Simulation summary

At the DFT-r2SCAN level, BiRh2 (space group Fm-3m) shows a ρ_calc of 11.81 g/cm³, an energy above the convex hull of competing phases of 215 meV atom⁻¹, a cohesive energy of the solid of 4.30 eV per atom and a DOS at the Fermi level of 0.46 per eV per atom.

At the r²SCAN+rVV10 level, amorphous Sn15Te85 (remark: a learned potential made the glass) shows a density d of 5.96 g/cm³.

According to DFT-r2SCAN, glassy Fe0.56B0.35P0.09 (remark: a learned potential made the glass) has a density d of 6.55 g/cm³.

According to r²SCAN+rVV10, Mn2GeTaSe6 (space group P3m1) has a ρ_calc of 6.57 g/cm³, an energy above the convex hull of competing phases of 90 meV atom⁻¹, a cohesive energy of the solid of 4.21 eV per atom and a DOS at the Fermi level of 0.19 per eV per atom.

According to r²SCAN+rVV10, glassy Sn0.53Si0.27Ga0.2O1.9 (remark: a learned potential made the glass) has a volumetric mass density of 5.121 g/cm³, an E of 102.996 GPa, a mean cation coordination number of 5.092, a mean bond length of 1.945 Å and an energy of formation ΔE_f of -2.075 eV per atom.

At the DFT-r2SCAN level, Ta4Bi8Y3TmO28 (space group P2/m) shows a ρ_calc of 8.54 g/cm³ and an energy above the convex hull of competing phases of 58 meV atom⁻¹.

At the DFT-PBEsol level, InY3BaSi2 (space group Pmmn) shows a ρ_calc of 5.00 g/cm³ and a DOS at the Fermi level of 0.79 per eV per atom.

At the DFT-PBEsol level, Bi6GeTe3Se2 (space group C2/m) shows a ρ_calc of 8.796 g/cm³, an average nearest-neighbor distance of 3.005 Å, a unit-cell parameter a of 7.053 Å, a b of 12.71 Å, a lattice parameter c of 8.270 Å and a β angle of the conventional unit cell of 108.0 degrees.

According to r²SCAN+rVV10, SnLa2O4 (space group I4/mmm) has a ρ_calc of 6.77 g/cm³, an energy above the convex hull of competing phases of 283 meV atom⁻¹, a cohesive energy of the solid of 6.18 eV per atom and a DOS at the Fermi level of 0.28 per eV per atom.

At the r²SCAN+rVV10 level, Ni3GeH (space group Pm-3m) shows a ρ_calc of 9.01 g/cm³, an energy above the convex hull of competing phases of 21 meV atom⁻¹, a cohesive energy of the solid of 4.43 eV per atom and a DOS at the Fermi level of 0.72 per eV per atom.

According to r²SCAN+rVV10, Zn4BaSe5 (space group P-4m2) has a ρ_calc of 5.49 g/cm³, an energy above the convex hull of competing phases of 42 meV atom⁻¹ and a cohesive energy of the solid of 3.35 eV per atom.

At the r²SCAN+rVV10 level, AlSiCN (space group P3m1) shows a ρ_calc of 3.25 g/cm³, an energy above the convex hull of competing phases of 39 meV atom⁻¹ and a cohesive energy of the solid of 6.23 eV per atom.